First-principles data

Tm3CS2 in Immm, no. 71 | r2SCAN | volumetric mass density: 8.69 g/cm3 | E_compound − E_competing phases: 12 meV per atom | density of states at the Fermi energy: 0.23 per eV per atom
CaCuScSe3 in P2_1/m, no. 11 | r2SCAN | ε(0): 17.4
ZnAl2SeTe3 in P1, no. 1, uniaxial strain ε = -0.75% along [001] | PBEsol | ε(0): 10.7
PdPbS in Pca2_1, no. 29 | HSE06 (remark: doubtful: it includes the strain energy of another functional's geometry) | ΔEf: -0.40 eV per atom